Q: What does GGA-PBEsol give for cubic CaLiLuIn (F$\bar{4}$3m)?
A: The unit cell volume is 402.9 Å³ and the number of atoms in the cell is 16.

Q: What does GGA-PBEsol give for Ti6ZnTe2 (P-62m)?
A: The cell volume is 156.7 Å³ and the number of atoms in the cell is 9.

Task: estimate the GGA-PBEsol result for triclinic Na$_{2}$HgSnSe$_{3}$S (P1).
Answer: unit cell volume (8 atoms) 234.9 Å³

Task: estimate the GGA-PBEsol result for tetragonal Cd$_{4}$ZnSeTe$_{4}$ (I$\bar{4}$m2).
Answer: cell volume 632.1 Å³, number of formula units Z 2 and volume per atom 31.61 Å³

Q: What does r²SCAN+rVV10 give for triclinic C$_{18}$H$_{14}$ClN$_{3}$ (P$\bar{1}$)?
A: The unit cell volume is 734.4 Å³ and the number of formula units Z is 2.

Task: estimate the r²SCAN+rVV10 result for trigonal Mo$_{3}$S$_{2}$Se$_{2}$Te$_{2}$ (P3m1).
Answer: unit cell volume 191.3 Å³ and number of atoms in the cell 9

Q: What does LDA give for rhombohedral Pb$_{2}$SeTe (R$\bar{3}$m)?
A: The cell volume (hexagonal axes) is 366.2 Å³ and the number of atoms in the cell is 12.

Task: estimate the GGA-PBEsol result for trigonal Mg$_{3}$Cd$_{2}$HgSe$_{6}$ (P3m1).
Answer: unit cell volume (12 atoms) 328.1 Å³